{"formula": "Ti2AlO", "sg": "P63/mmc", "xc": "PBEsol+DMFT", "electronic heat capacity coefficient γ [mJ/(mol K²)]": 7.208}
{"formula": "glassy (ZrO2)0.404(HfO2)0.295(TiO2)0.208(La2O3)0.093", "xc": "r2SCAN+rVV10", "remark": "a learned potential made the glass", "vibrational entropy at 300 K [k_B per atom]": 2.41, "zero-point energy [meV/atom]": 66.7}
{"formula": "Y2CrAlC", "sg": "P4/mmm", "xc": "r2SCAN", "energy above hull [meV/atom]": 61, "cohesive energy [eV/atom]": 4.95, "states at Fermi level [per eV per atom]": 0.34, "unenhanced Sommerfeld coefficient [mJ/(mol K²)]": 4.00, "density [g/cm³]": 4.58}
{"formula": "CaY3Co", "sg": "Pm-3m", "xc": "r2SCAN", "energy above hull [meV/atom]": 77, "cohesive energy [eV/atom]": 3.80, "states at Fermi level [per eV per atom]": 1.24, "unenhanced Sommerfeld coefficient [mJ/(mol K²)]": 14.65, "density [g/cm³]": 3.95}
{"formula": "NbCoMo4", "sg": "Cmmm", "xc": "PBEsol+DMFT", "electronic heat capacity coefficient γ [mJ/(mol K²)]": 35.292}
{"formula": "La3Cu2Zn3", "sg": "Cmcm", "xc": "r2SCAN", "energy above hull [meV/atom]": 15, "cohesive energy [eV/atom]": 3.29, "states at Fermi level [per eV per atom]": 0.71, "unenhanced Sommerfeld coefficient [mJ/(mol K²)]": 13.44, "density [g/cm³]": 6.90}
{"formula": "Au6Sn2Si", "sg": "P21/c", "xc": "r2SCAN", "energy above hull [meV/atom]": 95, "cohesive energy [eV/atom]": 3.50, "states at Fermi level [per eV per atom]": 0.36, "unenhanced Sommerfeld coefficient [mJ/(mol K²)]": 7.74, "density [g/cm³]": 13.24, "formation energy with spin-orbit coupling [eV/atom]": 0.025}
{"formula": "La6RhSn2", "sg": "P-62m", "xc": "r2SCAN", "energy above hull [meV/atom]": 47, "cohesive energy [eV/atom]": 4.63, "states at Fermi level [per eV per atom]": 0.96, "unenhanced Sommerfeld coefficient [mJ/(mol K²)]": 20.43, "density [g/cm³]": 6.81, "formation energy with spin-orbit coupling [eV/atom]": -0.677}
{"formula": "amorphous Al57Ca43 oxide", "xc": "r2SCAN+rVV10", "remark": "a learned potential made the glass", "vibrational entropy at 300 K [k_B per atom]": 2.06, "zero-point energy [meV/atom]": 78.1}
{"formula": "In-doped AgZn (In on 2/10 Zn sites)", "xc": "r2SCAN", "volume change on forming from the elements [%]": -3.93, "heat of formation [eV/atom]": -0.0138, "energy above competing phases [eV/atom]": 0.028}
{"formula": "Pt9Cu2Zn", "sg": "P4/mmm", "xc": "r2SCAN", "energy above hull [meV/atom]": 0.0, "cohesive energy [eV/atom]": 5.25, "states at Fermi level [per eV per atom]": 0.75, "unenhanced Sommerfeld coefficient [mJ/(mol K²)]": 21.4, "density [g/cm³]": 18.54, "formation energy with spin-orbit coupling [eV/atom]": -0.200}
{"formula": "Ir2PdGe", "sg": "Cm", "xc": "PET-MAD, harmonic, on a structure that the potential relaxed and DFT didn't", "ratio of the lowest phonon gap's upper edge to its lower (1 if there is no gap) by a learned potential": 1.11, "zero-point energy by a learned potential [meV per atom]": 25.4, "vibrational entropy at 298 K by a learned potential [J/(mol K)]": 152.4}
{"formula": "ScZr3Zn8", "sg": "P3m1", "xc": "r2SCAN", "energy above hull [meV/atom]": 25, "cohesive energy [eV/atom]": 3.10, "states at Fermi level [per eV per atom]": 0.53, "unenhanced Sommerfeld coefficient [mJ/(mol K²)]": 14.9, "density [g/cm³]": 7.02}
{"formula": "MgZn5", "sg": "Cmmm", "xc": "r2SCAN", "energy above hull [meV/atom]": 80, "cohesive energy [eV/atom]": 1.52, "states at Fermi level [per eV per atom]": 0.27, "unenhanced Sommerfeld coefficient [mJ/(mol K²)]": 3.84, "density [g/cm³]": 6.41}
{"formula": "(10-11)-oriented Co2Sb3 surface", "sg": "R-3c", "case": "thickness t = 10.5 Å", "xc": "PBEsol+DMFT", "electronic heat capacity coefficient γ [mJ/(mol K²)]": 19.015}
{"formula": "V12RhGe3", "sg": "Pmmm", "xc": "r2SCAN", "energy above hull [meV/atom]": 5, "cohesive energy [eV/atom]": 4.95, "states at Fermi level [per eV per atom]": 0.99, "unenhanced Sommerfeld coefficient [mJ/(mol K²)]": 37.4, "density [g/cm³]": 7.29}
{"formula": "glassy Ge28Si10As10Se52 (at.%)", "xc": "r2SCAN+rVV10", "remark": "a learned potential made the glass", "vibrational entropy at 300 K [k_B per atom]": 4.55, "zero-point energy [meV/atom]": 31.1}
{"formula": "Ag2HgGeSe3S", "sg": "P1", "xc": "r2SCAN+rVV10, harmonic", "ratio of the lowest phonon gap's upper edge to its lower (1 if there is no gap) by r2SCAN": 1.07, "zero-point energy by r2SCAN [meV per atom]": 25.4, "vibrational entropy at 298 K by r2SCAN [J/(mol K)]": 345.6}
{"formula": "EuMnSbF", "sg": "P4/nmm", "xc": "r2SCAN", "isochoric heat capacity (50 K) [J/(mol K)]": 36.0, "isochoric heat capacity (100 K) [J/(mol K)]": 68.4, "isochoric heat capacity (200 K) [J/(mol K)]": 89.6, "isochoric heat capacity (298 K) [J/(mol K)]": 94.8, "isochoric heat capacity (600 K) [J/(mol K)]": 98.4, "isochoric heat capacity (1000 K) [J/(mol K)]": 99.2}
{"formula": "CoNiSn6", "sg": "C2/m", "xc": "r2SCAN", "energy above hull [meV/atom]": 93, "cohesive energy [eV/atom]": 3.58, "states at Fermi level [per eV per atom]": 0.33, "unenhanced Sommerfeld coefficient [mJ/(mol K²)]": 6.32, "density [g/cm³]": 7.81, "formation energy with spin-orbit coupling [eV/atom]": 0.044}
{"formula": "YAl2Si2", "sg": "P-3m1", "xc": "r2SCAN", "energy above hull [meV/atom]": 0.0, "cohesive energy [eV/atom]": 4.54, "states at Fermi level [per eV per atom]": 0.31, "unenhanced Sommerfeld coefficient [mJ/(mol K²)]": 3.65, "density [g/cm³]": 3.30, "measured": "Sommerfeld coefficient = 5.9 mJ/(mol K²) (CaAl2Si2 type, polycrystal, trace of Al impurity, relaxation calorimetry)"}
{"formula": "cubic perovskite BaNbO3", "sg": "Pm-3m", "case": "under 10 GPa pressure", "xc": "PET-OMAD-S (machine-learned potential)", "lowest optical phonon at the zone centre (negative if imaginary) [cm⁻¹]": 150.4, "mean linear thermal expansion coefficient at 300 K [10⁻⁶/K]": 5.675, "mean Grüneisen parameter at 300 K": 1.488, "heat capacity at constant pressure at 300 K [J/(mol K)]": 100.20, "entropy at 298.15 K [J/(mol K)]": 104.15}
{"formula": "Hf4FeNiP2", "sg": "Pm", "xc": "r2SCAN", "energy above hull [meV/atom]": 57, "cohesive energy [eV/atom]": 6.10, "states at Fermi level [per eV per atom]": 0.53, "unenhanced Sommerfeld coefficient [mJ/(mol K²)]": 9.92, "density [g/cm³]": 11.36, "formation energy with spin-orbit coupling [eV/atom]": -0.907}
{"formula": "CaMg9Rh2", "sg": "I41/amd", "xc": "r2SCAN", "energy above hull [meV/atom]": 55, "cohesive energy [eV/atom]": 2.58, "states at Fermi level [per eV per atom]": 0.42, "unenhanced Sommerfeld coefficient [mJ/(mol K²)]": 12.0, "density [g/cm³]": 3.03}
{"formula": "VCo6Ge", "sg": "P4/mmm", "case": "-1.5% (001) biaxial strain, out-of-plane dimension fixed", "xc": "PBEsol+DMFT", "electronic heat capacity coefficient γ [mJ/(mol K²)]": 51.352}
{"formula": "La2PdCu4Ga3", "sg": "P-4m2", "xc": "r2SCAN", "energy above hull [meV/atom]": 59, "cohesive energy [eV/atom]": 4.06, "states at Fermi level [per eV per atom]": 0.59, "unenhanced Sommerfeld coefficient [mJ/(mol K²)]": 14.0, "density [g/cm³]": 7.68}
{"formula": "LiY3Te4", "sg": "I4/mmm", "xc": "r2SCAN+rVV10, harmonic", "ratio of the lowest phonon gap's upper edge to its lower (1 if there is no gap) by r2SCAN": 1.08, "zero-point energy by r2SCAN [meV per atom]": 22.0, "vibrational entropy at 298 K by r2SCAN [J/(mol K)]": 333.6}
{"formula": "(10-10)-oriented Hf2VN3 surface", "sg": "P-3m1", "case": "thickness t = 8.1 Å", "xc": "PBEsol+DMFT", "electronic heat capacity coefficient γ [mJ/(mol K²)]": 8.328}
{"formula": "CaRhAl4Si2", "sg": "P4/mmm", "xc": "r2SCAN", "lowest optical phonon at the zone centre (negative if imaginary) [cm⁻¹]": 105.1, "mean linear thermal expansion coefficient at 300 K [10⁻⁶/K]": 10.49, "mean Grüneisen parameter at 300 K": 1.495, "heat capacity at constant pressure at 300 K [J/(mol K)]": 180.00, "entropy at 298.15 K [J/(mol K)]": 198.16}
{"formula": "Hf2TiO6", "sg": "P21/c", "xc": "r2SCAN, harmonic", "ratio of the lowest phonon gap's upper edge to its lower (1 if there is no gap) by r2SCAN": 1, "zero-point energy by r2SCAN [meV per atom]": 70.4, "vibrational entropy at 298 K by r2SCAN [J/(mol K)]": 162.9}
{"formula": "(001)-oriented ScNiAl2 surface", "sg": "Cmcm", "case": "thickness t = 6.6 Å", "xc": "PBEsol+DMFT", "electronic heat capacity coefficient γ [mJ/(mol K²)]": 8.556}
{"formula": "Ni3Ge2", "sg": "Pmmn", "xc": "r2SCAN, harmonic, at constant volume", "harmonic heat capacity at 298 K by r2SCAN [J/(mol K)]": 116.5}